Computed values

r2SCAN+U+rVV10 gives Cr1 I6 Na1 Rb2 (C2/m, monoclinic) a unit cell volume of 784.0 Å³ and a number of formula units Z of 2.
hybrid DFT (HSE06) gives Cu2 Ge1 S1 Te2 (Imm2, orthorhombic) a unit cell volume of 287.6 Å³ and a number of atoms in the cell of 12.
PET-OMat-S (machine-learned potential) gives Hf2CoIn (P4/mmm) a unit cell volume of 75.08 Å³ and a number of formula units Z of 1.
DFT (PBEsol) gives CoNi3Cu3 (Imm2) a unit cell volume (14 atoms) of 150.7 Å³.
revPBE predicts that N4 Nb2 Ta1 V1 (R3m, rhombohedral) has a unit cell volume (hexagonal axes, 24 atoms) of 251.5 Å³.
DFT (r2SCAN) predicts that Co1 Nb2 Si2 (C2/m, monoclinic) has a unit cell volume (20 atoms) of 281.5 Å³.
DFT (PBEsol) gives YSc2In3N6 (P3m1) a unit cell volume (Z = 1) of 148.6 Å³.
DFT (r2SCAN) gives ScNaF4 (P4/mmm) a unit cell volume of 68.85 Å³, a number of atoms in the cell of 6 and a volume per atom of 11.48 Å³.
MACE-MPA-0 (machine-learned potential) gives Ga3 Ge2 O14 Sb1 Sr3 (P321, trigonal) a unit cell volume of 323.6 Å³ and a number of formula units Z of 1.
PET-MAD-S 1.6 (machine-learned potential) predicts that InGeTe2 (Fd-3m) has a unit cell volume (Z = 16) of 1821 Å³.
DFT (PBEsol) gives PbSn4Te5 (R-3m) a unit cell volume (hexagonal axes) of 947.1 Å³ and a number of atoms in the cell of 30.
r2SCAN+D3(BJ) gives B2 O4 S1 Se1 Y2 (Cm, monoclinic) a unit cell volume (Z = 2) of 374.0 Å³ and a volume per atom of 18.70 Å³.
DFT (r2SCAN) predicts that GeIrO2 (P-3) has a unit cell volume of 514.6 Å³, a number of atoms in the cell of 32 and a volume per atom of 16.08 Å³.
r2SCAN+rVV10 predicts that B2 rubidium bromide has a unit cell volume (Z = 1) of 67.72 Å³.
MACE-MPA-0 (machine-learned potential) gives lead zirconate (P4mm, tetragonal) a unit cell volume of 75.97 Å³ and a number of atoms in the cell of 5.
hybrid DFT (HSE06) predicts that Cd2 Fe3 Si1 (R$\bar{3}$m, rhombohedral) has a unit cell volume (hexagonal axes) of 277.1 Å³ and a number of atoms in the cell of 18.
r2SCAN+rVV10 predicts that Co1 Mo2 Rh1 (P4/mmm, tetragonal) has a unit cell volume (Z = 1) of 54.29 Å³.
DFT (r2SCAN) gives Au1 La2 Rh3 (R$\bar{3}$m, rhombohedral) a unit cell volume (hexagonal axes) of 349.9 Å³, a number of formula units Z of 3 and a volume per atom of 19.44 Å³.
r2SCAN+rVV10 predicts that Ag2 Ba1 Te2 (Pnma, orthorhombic) has a unit cell volume (20 atoms) of 593.8 Å³ and a volume per atom of 29.69 Å³.
PET-MAD-S 1.6 (machine-learned potential) predicts that Ag1 In1 Sn1 (P4$_{2}$/mmc, tetragonal) has a unit cell volume (6 atoms) of 148.9 Å³ and a volume per atom of 24.81 Å³.
DFT (LDA) predicts that orthorhombic TiPd martensite has a unit cell volume (Z = 2) of 58.65 Å³.
DFT (LDA) predicts that CdMnTe2 (P3m1) (remark: not the ground state) has a unit cell volume of 126.4 Å³ and a number of formula units Z of 1.
DFT (r2SCAN) gives Ba3 O4 Sr1 (Pmmm, orthorhombic) a unit cell volume of 162.3 Å³ and a number of formula units Z of 1.
rev-vdW-DF2 predicts that C2 N2 Ta1 Ti3 (I4/mmm, tetragonal) has a unit cell volume of 161.2 Å³ and a number of atoms in the cell of 16.